| compound | space group | theory | result |
|---|---|---|---|
| InGa2AlSb4 | Cm | r2SCAN meta-GGA | cell volume 488.0 Å³; number of formula units Z 2 |
| ZrGe5N8 | R-3m | DFT-LDA | volume of the unit cell (hexagonal axes) 437.7 Å³; number of formula units Z 3; volume per atom 10.42 Å³ |
| Al2NCl | P3m1 | rVV10 | volume of the conventional unit cell 299.3 Å³; number of atoms in the cell 16 |
| NiCu3 | P4/mmm | AM05 | unit cell volume 43.75 Å³; number of formula units Z 1; volume per atom 10.94 Å³ |
| KSrSb | F-43m | r2SCAN meta-GGA | unit cell volume 512.9 Å³; number of atoms in the cell 12 |
| Hf4GaGeC2 | P-6m2 | PET-OMat-S (machine-learned potential) | unit cell volume (Z = 1) 129.7 Å³ |
| KYHf2Se6 | Amm2 | DFT (PBE) | unit cell volume 574.3 Å³; number of formula units Z 2; volume per atom 28.72 Å³ |
| K2TiBr4I2 | C2/m | DFT-LDA | unit cell volume 532.5 Å³; number of atoms in the cell 18 |
| Pd6In3Hf2Ga | Cmmm | HSE12s | cell volume V 415.8 Å³; number of atoms in the cell 24 |
| LiCaScF6 | P3 | PET-MAD-S 1.6 (machine-learned potential) | conventional cell volume 94.53 Å³; number of formula units Z 1 |
| PtCu | C2 | EAM (force field) | volume of the conventional unit cell 205.0 Å³; number of atoms in the cell 16 |
| ScMgNi2 | Fm-3m | r2SCAN meta-GGA | unit cell volume 234.4 Å³; number of atoms in the cell 16; volume per atom 14.65 Å³ |
| Mg3ZnO4 | P4/mmm | PBE+D3(BJ) | cell volume 75.60 Å³; number of formula units Z 1 |
| Na2CuAs | Cmcm | PBEsol+U | cell volume V (16 atoms) 329.2 Å³; volume per atom 20.57 Å³ |
| Pd7AuSe2 | I4/mmm | r2SCAN meta-GGA | volume of the unit cell 335.0 Å³; number of formula units Z 2 |
| KBi4O6I | P6/mmm | DFT (PBEsol) | unit-cell volume (Z = 1) 304.2 Å³ |
| Cu24Ti3Mo4TcSe32 | I-42m | r2SCAN meta-GGA | unit cell volume (Z = 2) 2826 Å³ |
| BeCr2N3 | Cmc2_1 | DFT (PBEsol) | unit cell volume (24 atoms) 206.6 Å³ |
| TiNbGa2As2 | P4mm | DFT (PBEsol) | cell volume V (Z = 1) 98.94 Å³ |
| anatase TiO2 | I41/amd | DFT (PBEsol) | unit-cell volume 136.6 Å³; number of atoms in the cell 12; volume per atom 11.38 Å³ |
| SrAc2PtO6 | P2_1/c | r2SCAN meta-GGA | unit cell volume (Z = 2) 306.6 Å³; volume per atom 15.33 Å³ |
| Ti5C2N3 | C2/m | DFT (PBE) | unit cell volume (Z = 2) 195.9 Å³ |
| Ba2Cu3Se5 | Cmmm | vdW-DF-cx | volume of the unit cell 542.6 Å³; number of atoms in the cell 20; volume per atom 27.13 Å³ |
| Mg2GaN | R-3m | PET-OMat-S (machine-learned potential) | cell volume (hexagonal axes) 190.0 Å³; number of atoms in the cell 12 |
| WMoSi2C4 | P3m1 | WC | unit cell volume 92.48 Å³; number of formula units Z 1; volume per atom 11.56 Å³ |
| potassium auride (KAu) | Fm-3m | DFT (PBE) | cell volume V 318.4 Å³; number of atoms in the cell 8; volume per atom 39.80 Å³ |
| IrSbP | P2_1/c | r²SCAN+rVV10 | cell volume (Z = 4) 222.2 Å³ |
| L11 PtPd | - | DFT (PBE) | cell volume V (hexagonal axes, Z = 3) 92.36 Å³ |
| Ni4Ga3Ge | R3 | DFT (PBEsol) | unit cell volume (hexagonal axes, 24 atoms) 292.7 Å³; volume per atom 12.20 Å³ |
| Ca2ZnO3 | Immm | MACE-MPA-0 (machine-learned potential) | conventional cell volume (12 atoms) 153.1 Å³ |
| HfNb2Mo3N6 | P3m1 | PET-OMAD-S (machine-learned potential) | unit cell volume (Z = 1) 122.9 Å³; volume per atom 10.25 Å³ |
| GaCoF6 | R-3 | DFT (PBEsol) | unit cell volume (hexagonal axes, 24 atoms) 282.6 Å³ |